When the neutral V(Ge) defect (site 1 of 3) in Y2Pt3CuGe4 (P-4m2) (30-atom simulation cell, with respect to the elemental phases) is calculated with PBEsol, the formation energy is 1.20 eV.
We ran r2SCAN on the neutral V(Rb) defect in Rb2BaCr2O8 (R-3m) (μ_Rb at the Rb-rich limit) and found that its formation energy is 5.78 eV.
We ran r2SCAN on the neutral V(O) defect in monoclinic zinc metasilicate pyroxene (at (0.12, 0.26, 0.13), Wyckoff 8f, μ_O at the O-rich limit) and found that its formation energy is 5.21 eV.
We ran r2SCAN on the neutral V(Ge) defect in thortveitite-type scandium pyrogermanate (μ_Ge at the Ge-rich limit) and found that its formation energy is 9.11 eV.
When the neutral Pd(La) defect (18-fold site) in LaPdNi3B (P6/mmm) (36-atom simulation cell, with respect to the elemental phases) is calculated with r2SCAN, the formation energy is 1.32 eV.
We ran PBEsol on the neutral K(i) defect in EuGe2-type barium disilicide (54-atom supercell, Si-rich conditions) (remark: doubtful: the cells may differ in a second way, such as a distortion that only some of them made, so their differences needn't come from the stated change) and found that its formation energy is 2.75 eV.
When a neutral Pd vacancy (next to 4 Al and 8 Pd) in Pd5Au2Al (I4/mmm) (32-atom cell, from the pure elements) is calculated with PBEsol, the formation energy is 1.18 eV.
When a neutral Zr interstitial in ZrSi2C3 (Pmm2) (24-atom cell, from the pure elements) is calculated with LDA (remark: doubtful: it includes the strain energy of another functional's geometry), the formation energy is 0.92 eV.
When the neutral V(Cu) defect in covellite copper(II) sulfide (under copper-rich conditions, on the 2c site at fractional coordinates 1/3, 2/3, 0.25) is calculated with r2SCAN, the formation energy is 0.78 eV.
We ran LDA on the neutral Al(Ru) defect (next to 8 Al, 1 Ni and 5 Ru) in Ru2NiAl2 (I4mm) (25-atom simulation cell, with respect to the elemental phases) (remark: doubtful: it includes the strain energy of another functional's geometry) and found that its formation energy is 0.18 eV.
We ran PBEsol on the neutral V(Al) defect in Ti3Nb2Al2C3 (R-3m) (40-atom simulation cell, with respect to the elemental phases) and found that its formation energy is 3.40 eV.
We ran r2SCAN on the neutral V(Ni) defect in MoNiP (P-62m) (μ_Ni at the Ni-rich limit) and found that its formation energy is 0.83 eV.
When the neutral Ti(Mo) defect in TiMoN2 (P6_3/mmc) (32-atom simulation cell, with respect to the elemental phases) is calculated with rSCAN (remark: doubtful: it includes the strain energy of another functional's geometry), the formation energy is -2.58 eV.
We ran r2SCAN on the neutral V(Fe) defect in Nb2FeNi3 (P6_3/mmc) (μ_Fe at the Fe-rich limit) and found that its formation energy is 2.24 eV.
When the neutral v(N) defect in Sc2VInN (P4/mmm) (30-atom simulation cell, with respect to the elemental phases) is calculated with PET-OMat-S (machine-learned potential), the formation energy is 4.42 eV.
We ran PBEsol on the neutral V(Cd) defect (site 4 of 6) in Cd3SeTe2 (Cm) (36-atom simulation cell, with respect to the elemental phases) (remark: doubtful) and found that its formation energy is 2.63 eV.